Computed values

Na8PdBi7Sb2 (space group P4/mmm) was studied in r²SCAN+rVV10, for the best-conducting or the mean polarisation, where its lowest plasmon resonance energy (max-conductivity or avg. polarization) equals 3.67 eV.
cubic Pd₂BeAl (space group Fm-3m) (wavelength: 633, thickness: 10) was studied in PBEsol, for the best-conducting or the mean polarisation (remark: above a zero of ε1 at 2.88 eV that is too damped to count), where its lowest plasmon resonance energy (max-conductivity or avg. polarization) equals 17.90 eV.
Within r²SCAN, for the best-conducting or the mean polarisation, hexagonal ScNi₄B (space group P6/mmm) is found to have a lowest plasmon resonance energy (max-conductivity or avg. polarization) of 14.52 eV.
Within PBE, for the best-conducting or the mean polarisation, tetragonal ordered Mg₀.₆Hg₀.₄ (space group P4/mbm) (wavelength: 250, thickness: 10) is found to have a lowest plasmon resonance energy (max-conductivity or avg. polarization) of 8.86 eV.